With r2SCAN+rVV10, we obtain for the copper telluride Cu₂Te₃ [C2/m] a volume of the conventional unit cell (Z = 4) of 458.6 Å³.

Calculations on Zn₃Ga₈O₃N₈HF [Pmn2₁] with HSE06+D3 yield a volume of the conventional unit cell of 532.3 Å³ and a number of atoms in the cell of 48.